{"formula": "BeBr2", "sg": "Ibam", "observed": "formation enthalpy = -88.4 kcal/mol (298 K)", "xc": "DFT (r2SCAN)", "E_form [eV per atom]": -1.16}
{"formula": "CuFe3(PO4)4", "sg": "Pm, No. 6", "xc": "r2SCAN+U", "E_form [eV per atom]": -2.05}
{"formula": "FeMnPtAu5", "sg": "Pmm2", "xc": "optB88-vdW", "remark": "doubtful: it includes the strain energy of another functional's geometry", "E_form [eV per atom]": 0.06}
{"formula": "YGe2TaO8", "sg": "I-4m2", "xc": "RPA@r2SCAN", "E_form [eV per atom]": -2.61}
{"formula": "Ba2RhZn", "sg": "P63/mmc", "xc": "vdW-DF3-opt2", "E_form [eV per atom]": -0.33}
{"formula": "Nb4RuCo4Ni", "sg": "P4/mmm, No. 123", "xc": "DFT-LDA", "remark": "doubtful: it includes the strain energy of another functional's geometry", "E_form [eV per atom]": -0.08}
{"formula": "AgCu2SiF8", "sg": "P-1, No. 2", "xc": "DFT (r2SCAN)", "E_form [eV per atom]": -2.25}
{"formula": "CaCe3Se4", "sg": "Cmmm", "xc": "PET-OMat-S (machine-learned potential)", "E_form [eV per atom]": -1.83}
{"formula": "La5RuSe4", "sg": "I4/m, No. 87", "xc": "rMS-RPBEl", "remark": "doubtful: it includes the strain energy of another functional's geometry", "E_form [eV per atom]": -1.59}
{"formula": "cubic BaSnO3", "sg": "Pm-3m, No. 221", "xc": "DFT (r2SCAN)", "E_form [eV per atom]": -2.46}
{"formula": "Ba2Mg4InSn3", "sg": "P-4m2", "xc": "DFT (r2SCAN)", "E_form [eV per atom]": -0.55}
{"formula": "Ba2BiInTe5", "sg": "Cmc2_1, No. 36", "xc": "r2SCAN+rVV10", "E_form [eV per atom]": -1.18}
{"formula": "InBiSe2", "sg": "C2/m, No. 12", "xc": "SCAN+rVV10", "remark": "doubtful: it includes the strain energy of another functional's geometry", "E_form [eV per atom]": -0.38}
{"formula": "Na3Sn2F6Cl", "sg": "R-3c", "xc": "DFT (PBEsol)", "E_form [eV per atom]": -2.37}
{"formula": "Sc4Pd4Cu4Ga2AlIn", "sg": "I-42m, No. 121", "xc": "SOGGA11", "E_form [eV per atom]": -0.61}
{"formula": "HfTiRu2", "sg": "Fm-3m, No. 225", "xc": "DFT (r2SCAN)", "E_form [eV per atom]": -0.82}
{"formula": "CrNi3Pt", "sg": "C2/m, No. 12", "xc": "DFT (r2SCAN)", "E_form [eV per atom]": -0.09}
{"formula": "Cu10InPb", "sg": "Pmmm, No. 47", "xc": "DFT (PBEsol)", "E_form [eV per atom]": 0.10}
{"formula": "Cd3Zn5Se4Te4", "sg": "R3m, No. 160", "xc": "MACE-MPA-0+D3(BJ) (machine-learned potential)", "E_form [eV per atom]": -0.46}
{"formula": "BaPb4Se5", "sg": "Immm", "xc": "DFT (PBEsol)", "E_form [eV per atom]": -0.84}
{"formula": "AsI3", "sg": "R-3", "observed": "formation enthalpy = -56.9 kJ/mol, or -0.14744 eV/atom (298 K)", "xc": "PET-MAD (a learned potential that was trained on r2SCAN), at its own relaxed structure and not DFT's", "E_form [eV per atom]": -0.21}
{"formula": "Pt2ZnIn", "sg": "I4/mmm, No. 139", "xc": "DFT (r2SCAN)", "E_form [eV per atom]": -0.54}
{"formula": "Na3BO3", "sg": "P2_1/c, No. 14", "xc": "DFT (r2SCAN)", "E_form [eV per atom]": -2.14}
{"formula": "Ho3PON4", "sg": "I4/mcm, No. 140", "xc": "DFT (r2SCAN)", "E_form [eV per atom]": -2.10}
{"formula": "Be8Ge8BiP15", "sg": "P1, No. 1", "xc": "r2SCANh", "E_form [eV per atom]": -0.26}
{"formula": "Rb6Mn3Br14", "sg": "P3", "xc": "r2SCAN+U+rVV10", "E_form [eV per atom]": -1.51}
{"formula": "CsPuHCl6", "sg": "P1", "xc": "r2SCAN+rVV10", "E_form [eV per atom]": -1.85}
{"formula": "GeZr2S3Se3", "sg": "P3m1", "xc": "r2SCAN+rVV10", "E_form [eV per atom]": -1.21}
{"formula": "CaP3", "sg": "C2/m, No. 12", "xc": "DFT (r2SCAN)", "E_form [eV per atom]": -0.72}
{"formula": "tetragonal Nb5Ge3", "xc": "DFT (r2SCAN)", "E_form [eV per atom]": -0.56}
{"formula": "SrAuAl", "sg": "P-6m2", "xc": "DFT (r2SCAN)", "E_form [eV per atom]": -0.63}
{"formula": "Ga2Al3P3Sb2", "sg": "R3m", "xc": "hybrid DFT (HSE06)", "E_form [eV per atom]": -0.42}